According to Boltzmann equation in r²SCAN, with Au's mass set to 107.9, Au4SiO4 (#86) (temperature: 300, mass of: Au, mass: 107.9) has a r2SCAN Boltzmann-transport lattice thermal conductivity κ_lat at 300 K, averaged over x, y and z, with the mass of one element artificially changed of 4.03 W/mK, a r2SCAN Boltzmann-transport lattice thermal conductivity κ_l along the best-conducting direction at 300 K after mass substitution on one element of 4.33 W/mK, a κ_lat along the lowest-conductivity axis (T = 300 K, BTE, r²SCAN, mass of one atomic species changed) of 3.43 W/mK, a ratio of maximum to minimum directional lattice thermal conductivity at 300 K from the Boltzmann transport equation with r2SCAN and an altered atomic mass for one element of 1.26, an isotopically pure average lattice thermal conductivity at 300 K (r2SCAN, BTE, one element's mass changed) of 4.04 W/mK and a mean phonon Γ/ω at 300 K (r2SCAN BTE, atomic mass of one species altered) of 1.40 %.